Simulation summary

Ba3 Ca1 Ge2 [Ibam], electron carriers
functional: HSE06 + spin-orbit coupling
thermoelectric power at 900 K and a carrier density of 1e+18 cm⁻³: -99 μV/K
thermoelectric power at 900 K and a carrier density of 1e+19 cm⁻³: -217 μV/K
thermoelectric power at 900 K and a carrier density of 1e+20 cm⁻³: -156 μV/K
thermoelectric power at 900 K and a carrier density of 1e+21 cm⁻³: -94 μV/K

Bi2 Se4 Sn1 [R$\bar{3}$m], electron carriers
functional: r2SCAN + spin-orbit coupling
remark: The undoped crystal's own electrons and holes change the coefficient by 10 μV/K or more up to 10¹⁸ per cm³ at 300 K, up to 10¹⁹ at 600 K and up to 10²⁰ at 900 K, and the second set's often at heavier doping and lower temperature too. Those values, of which some even have their sign reversed, hang on the gap, and on giving electrons and holes the same relaxation time. r2SCAN usually makes a gap too narrow. HSE06 gives these bands a gap of 0.20 eV
thermoelectric power at 900 K and a carrier density of 1e+18 cm⁻³: 54 μV/K
thermoelectric power at 900 K and a carrier density of 1e+19 cm⁻³: 31 μV/K
thermoelectric power at 900 K and a carrier density of 1e+20 cm⁻³: -88 μV/K

C$_6$H$_{15}$NO$_8$ [P2$_1$], hole transport
functional: r2SCAN + spin-orbit coupling
remark: The holes are so heavy that they may hop rather than move in bands, which the calculation assumes
thermoelectric power at 900 K and a carrier density of 1e+18 cm⁻³: 822 μV/K
thermoelectric power at 900 K and a carrier density of 1e+19 cm⁻³: 624 μV/K
thermoelectric power at 900 K and a carrier density of 1e+20 cm⁻³: 425 μV/K
thermoelectric power at 900 K and a carrier density of 1e+21 cm⁻³: 225 μV/K

UN2 [Fm-3m], electrons
functional: HSE06 + spin-orbit coupling
thermoelectric power at 900 K and a carrier density of 1e+18 cm⁻³: -689 μV/K
thermoelectric power at 900 K and a carrier density of 1e+19 cm⁻³: -640 μV/K
thermoelectric power at 900 K and a carrier density of 1e+20 cm⁻³: -444 μV/K
thermoelectric power at 900 K and a carrier density of 1e+21 cm⁻³: -254 μV/K

CaGeO3 wollastonite [P-1], electrons
functional: r2SCAN + spin-orbit coupling
thermoelectric power at 900 K and a carrier density of 1e+18 cm⁻³: -538 μV/K
thermoelectric power at 900 K and a carrier density of 1e+19 cm⁻³: -342 μV/K
thermoelectric power at 900 K and a carrier density of 1e+20 cm⁻³: -160 μV/K

Ba1 O2 [Cmce], hole transport
functional: HSE06 + spin-orbit coupling
remark: The holes are so heavy that they may hop rather than move in bands, which the calculation assumes
thermoelectric power at 900 K and a carrier density of 1e+18 cm⁻³: 811 μV/K
thermoelectric power at 900 K and a carrier density of 1e+19 cm⁻³: 613 μV/K
thermoelectric power at 900 K and a carrier density of 1e+20 cm⁻³: 415 μV/K
thermoelectric power at 900 K and a carrier density of 1e+21 cm⁻³: 219 μV/K

Al1 Pd2 Sb1 Zr2 [I$\bar{4}$2d], electron carriers
functional: HSE06 + spin-orbit coupling
thermoelectric power at 900 K and a carrier density of 1e+18 cm⁻³: -346 μV/K
thermoelectric power at 900 K and a carrier density of 1e+19 cm⁻³: -450 μV/K
thermoelectric power at 900 K and a carrier density of 1e+20 cm⁻³: -288 μV/K
thermoelectric power at 900 K and a carrier density of 1e+21 cm⁻³: -116 μV/K

beta-MoTe$_2$, hole transport
functional: r2SCAN + spin-orbit coupling
remark: The undoped crystal's own electrons and holes change the coefficient by 10 μV/K or more up to 10²⁰ per cm³ at 300 K, up to 10²¹ at 600 K and up to 10²¹ at 900 K, and the second set's often at heavier doping and lower temperature too. Those values, of which some even have their sign reversed, hang on the overlap, and on giving electrons and holes the same relaxation time. r2SCAN can close a real gap. HSE06 gives these bands no gap
thermoelectric power at 900 K and a carrier density of 1e+18 cm⁻³: -4 μV/K
thermoelectric power at 900 K and a carrier density of 1e+19 cm⁻³: -3 μV/K
thermoelectric power at 900 K and a carrier density of 1e+20 cm⁻³: 6 μV/K
thermoelectric power at 900 K and a carrier density of 1e+21 cm⁻³: 72 μV/K

Cd1 Na1 O4 V1 [Cmcm], hole transport
functional: r2SCAN + spin-orbit coupling
thermoelectric power at 900 K and a carrier density of 1e+18 cm⁻³: 800 μV/K
thermoelectric power at 900 K and a carrier density of 1e+19 cm⁻³: 602 μV/K
thermoelectric power at 900 K and a carrier density of 1e+20 cm⁻³: 406 μV/K
thermoelectric power at 900 K and a carrier density of 1e+21 cm⁻³: 221 μV/K

alpha-P3N5 [C2/c], holes
functional: HSE06 + spin-orbit coupling
thermoelectric power at 900 K and a carrier density of 1e+18 cm⁻³: 668 μV/K
thermoelectric power at 900 K and a carrier density of 1e+19 cm⁻³: 470 μV/K
thermoelectric power at 900 K and a carrier density of 1e+20 cm⁻³: 279 μV/K

Ag2 In2 Se1 Te3 [C2], hole transport
functional: r2SCAN + spin-orbit coupling
remark: The undoped crystal's own electrons and holes change the coefficient by 10 μV/K or more up to 10¹⁸ per cm³ at 600 K and up to 10¹⁹ at 900 K, and the second set's often at heavier doping and lower temperature too. Those values, of which some even have their sign reversed, hang on the gap, and on giving electrons and holes the same relaxation time. r2SCAN usually makes a gap too narrow. HSE06 gives these bands a gap of 0.79 eV
thermoelectric power at 900 K and a carrier density of 1e+18 cm⁻³: -106 μV/K
thermoelectric power at 900 K and a carrier density of 1e+19 cm⁻³: 336 μV/K
thermoelectric power at 900 K and a carrier density of 1e+20 cm⁻³: 245 μV/K
thermoelectric power at 900 K and a carrier density of 1e+21 cm⁻³: 102 μV/K

B1 H10 Li4 N3 [I2$_1$3], electron carriers
functional: r2SCAN + spin-orbit coupling
thermoelectric power at 900 K and a carrier density of 1e+18 cm⁻³: -576 μV/K
thermoelectric power at 900 K and a carrier density of 1e+19 cm⁻³: -379 μV/K
thermoelectric power at 900 K and a carrier density of 1e+20 cm⁻³: -190 μV/K
thermoelectric power at 900 K and a carrier density of 1e+21 cm⁻³: -34 μV/K

Na2ZnGe [Cmcm], electrons
functional: r2SCAN + spin-orbit coupling
remark: The undoped crystal's own electrons and holes change the coefficient by 10 μV/K or more up to 10²⁰ per cm³ at 300 K, up to 10²⁰ at 600 K and up to 10²⁰ at 900 K, and the second set's often at heavier doping and lower temperature too. Those values hang on the overlap, and on giving electrons and holes the same relaxation time. r2SCAN can close a real gap. HSE06 gives these bands no gap
thermoelectric power at 900 K and a carrier density of 1e+18 cm⁻³: -52 μV/K
thermoelectric power at 900 K and a carrier density of 1e+19 cm⁻³: -55 μV/K
thermoelectric power at 900 K and a carrier density of 1e+20 cm⁻³: -76 μV/K
thermoelectric power at 900 K and a carrier density of 1e+21 cm⁻³: -81 μV/K

As2 Ni4 Sb2 Zr3 [I$\bar{4}$2m], hole transport
functional: r2SCAN + spin-orbit coupling
remark: The undoped crystal's own electrons and holes change the coefficient by 10 μV/K or more up to 10¹⁸ per cm³ at 600 K and up to 10²⁰ at 900 K, and the second set's often at heavier doping and lower temperature too. Those values, of which some even have their sign reversed, hang on the gap, and on giving electrons and holes the same relaxation time. r2SCAN usually makes a gap too narrow. HSE06 gives these bands a gap of 0.75 eV
thermoelectric power at 900 K and a carrier density of 1e+18 cm⁻³: -145 μV/K
thermoelectric power at 900 K and a carrier density of 1e+19 cm⁻³: 148 μV/K
thermoelectric power at 900 K and a carrier density of 1e+20 cm⁻³: 345 μV/K
thermoelectric power at 900 K and a carrier density of 1e+21 cm⁻³: 167 μV/K

Ag1 La3 O6 [P2/m], electron carriers
functional: r2SCAN + spin-orbit coupling
thermoelectric power at 900 K and a carrier density of 1e+18 cm⁻³: -714 μV/K
thermoelectric power at 900 K and a carrier density of 1e+19 cm⁻³: -522 μV/K
thermoelectric power at 900 K and a carrier density of 1e+20 cm⁻³: -323 μV/K
thermoelectric power at 900 K and a carrier density of 1e+21 cm⁻³: -128 μV/K

Ba2 O7 Si2 Zn1 [C2/c], electron carriers
functional: r2SCAN + spin-orbit coupling
thermoelectric power at 900 K and a carrier density of 1e+18 cm⁻³: -529 μV/K
thermoelectric power at 900 K and a carrier density of 1e+19 cm⁻³: -333 μV/K
thermoelectric power at 900 K and a carrier density of 1e+20 cm⁻³: -152 μV/K

Al2Si2O7 [C2/c], electrons
functional: r2SCAN + spin-orbit coupling
thermoelectric power at 900 K and a carrier density of 1e+18 cm⁻³: -531 μV/K
thermoelectric power at 900 K and a carrier density of 1e+19 cm⁻³: -334 μV/K
thermoelectric power at 900 K and a carrier density of 1e+20 cm⁻³: -153 μV/K

Al1 Cl4 Tl1 [Pnma], electron carriers
functional: r2SCAN + spin-orbit coupling
thermoelectric power at 900 K and a carrier density of 1e+18 cm⁻³: -754 μV/K
thermoelectric power at 900 K and a carrier density of 1e+19 cm⁻³: -556 μV/K
thermoelectric power at 900 K and a carrier density of 1e+20 cm⁻³: -357 μV/K
thermoelectric power at 900 K and a carrier density of 1e+21 cm⁻³: -151 μV/K

Ga1 Si1 Te3 [P$\bar{3}$1m], hole transport
functional: HSE06 + spin-orbit coupling
thermoelectric power at 900 K and a carrier density of 1e+18 cm⁻³: -67 μV/K
thermoelectric power at 900 K and a carrier density of 1e+19 cm⁻³: 152 μV/K
thermoelectric power at 900 K and a carrier density of 1e+20 cm⁻³: 256 μV/K
thermoelectric power at 900 K and a carrier density of 1e+21 cm⁻³: 134 μV/K

MgHfWO6 [P42nm], electrons
functional: HSE06 + spin-orbit coupling
thermoelectric power at 900 K and a carrier density of 1e+18 cm⁻³: -779 μV/K
thermoelectric power at 900 K and a carrier density of 1e+19 cm⁻³: -581 μV/K
thermoelectric power at 900 K and a carrier density of 1e+20 cm⁻³: -383 μV/K
thermoelectric power at 900 K and a carrier density of 1e+21 cm⁻³: -187 μV/K

Ba1 Sn2 [P$\bar{3}$m1], electron carriers
functional: r2SCAN + spin-orbit coupling
remark: The undoped crystal's own electrons and holes change the coefficient by 10 μV/K or more up to 10²⁰ per cm³ at 300 K, up to 10²⁰ at 600 K and up to 10²⁰ at 900 K, and the second set's often at heavier doping and lower temperature too. Those values, of which some even have their sign reversed, hang on the overlap, and on giving electrons and holes the same relaxation time. r2SCAN can close a real gap. HSE06 gives these bands no gap
thermoelectric power at 900 K and a carrier density of 1e+18 cm⁻³: -11 μV/K
thermoelectric power at 900 K and a carrier density of 1e+19 cm⁻³: -19 μV/K
thermoelectric power at 900 K and a carrier density of 1e+20 cm⁻³: -90 μV/K
thermoelectric power at 900 K and a carrier density of 1e+21 cm⁻³: -111 μV/K

Mg2 Se1 Te1 [I$\bar{4}$2d], electron carriers
functional: r2SCAN + spin-orbit coupling
thermoelectric power at 900 K and a carrier density of 1e+18 cm⁻³: -492 μV/K
thermoelectric power at 900 K and a carrier density of 1e+19 cm⁻³: -305 μV/K
thermoelectric power at 900 K and a carrier density of 1e+20 cm⁻³: -174 μV/K

α-FeP$_4$, electron carriers
functional: r2SCAN + spin-orbit coupling
remark: The undoped crystal's own electrons and holes change the coefficient by 10 μV/K or more up to 10¹⁸ per cm³ at 900 K, and the second set's often at heavier doping and lower temperature too. Those values hang on the gap, and on giving electrons and holes the same relaxation time. r2SCAN usually makes a gap too narrow
thermoelectric power at 900 K and a carrier density of 1e+18 cm⁻³: -677 μV/K
thermoelectric power at 900 K and a carrier density of 1e+19 cm⁻³: -561 μV/K
thermoelectric power at 900 K and a carrier density of 1e+20 cm⁻³: -366 μV/K
thermoelectric power at 900 K and a carrier density of 1e+21 cm⁻³: -187 μV/K

Hg1 Sn1 Yb1 [P6$_3$mc], electron carriers
functional: r2SCAN + spin-orbit coupling
remark: The undoped crystal's own electrons and holes change the coefficient by 10 μV/K or more up to 10²¹ per cm³ at 300 K, up to 10²¹ at 600 K and up to 10²¹ at 900 K, and the second set's often at heavier doping and lower temperature too. Those values hang on the overlap, and on giving electrons and holes the same relaxation time. r2SCAN can close a real gap
thermoelectric power at 900 K and a carrier density of 1e+18 cm⁻³: -75 μV/K
thermoelectric power at 900 K and a carrier density of 1e+19 cm⁻³: -75 μV/K
thermoelectric power at 900 K and a carrier density of 1e+20 cm⁻³: -75 μV/K
thermoelectric power at 900 K and a carrier density of 1e+21 cm⁻³: -68 μV/K